DFT results

r2SCAN gives Y5HfN6 in C2/m a volume of the conventional unit cell (Z = 2) of 335.8 Å³ and a volume per atom of 13.99 Å³. HSE06+D3 predicts that In3Se3Cl in P3m1 has a volume of the conventional unit cell (7 atoms) of 189.6 Å³.